First-principles data

1. Cu2SiSeS2 [Imm2], N_{Se}, Δμ at the growth limit of lowest defect ΔHf: r2SCAN with HSE06 band edges formation energy with Fermi level at valence band top (charge 0) 2.69 eV, formation energy with Fermi level at valence band top (charge -1) 2.74 eV
2. hexagonal NbN(10-10)/fcc Cu(100) interface: r2SCAN+rVV10 work of separation 2.02 J/m², shortest distance across 2.00 Å, contact potential 0.894 eV